First-principles data

r2SCAN run on hexagonal La2FeAl3 (#194) finished: electrons per atom (filled shells, La 5d) = 2.4, band centre from the Fermi level (filled shells, La 5d) = -2.05 eV, electrons per atom (filled shells, La 4f) = 0.2, band centre from the Fermi level (filled shells, La 4f) = -1.30 eV, electrons per atom (filled shells, Fe 3d) = 6.6, band centre from the Fermi level (filled shells, Fe 3d) = -2.57 eV